RbPTeSe3 (space group C2/m) by r2SCAN+rVV10 → E_hull 20 meV/atom, cohesive energy per atom 3.02 eV atom⁻¹, total DOS at the Fermi energy 0.30 per eV per atom, band value of the electronic specific heat coefficient 4.26 mJ/(mol K²), mass density 4.57 g/cm³, energy of formation including the spin-orbit interaction -0.520 eV atom⁻¹